NaBaNb2O6 (P4/mmm); phonons alone in r2SCAN, at 300 K; electron MFP at 300 K (r²SCAN, incl. SOC correction if any) 13.8 nm; ρ<sub>ph</sub>(300 K) from r2SCAN with any SOC correction 16.42 uOhm cm
In<sub>3</sub>Te<sub>2</sub> (No. 166); the Boltzmann equation for a metal (on r2SCAN's electron-phonon coupling, with PBEsol's spin-orbit correction); electron MFP at 300 K (r²SCAN, incl. SOC correction if any) 7.4 nm; ρ<sub>ph</sub>(300 K) from r2SCAN with any SOC correction 33.50 uOhm cm; 300 K resistivity of 8-nm-wide square nanowires from r2SCAN, corrected for spin-orbit interaction where applicable 48.7 uOhm cm; electron Drude lifetime τ<sub>D</sub> at T = 300 K from r2SCAN, with spin–orbit correction if any 7.9 fs; r2SCAN electrical resistivity anisotropy ratio (max/min, including any SOC correction) 1.90; electrical resistivity due to phonon scattering at 300 K in the direction of highest conductivity (r²SCAN plus any spin-orbit coupling correction) 28.22 uOhm cm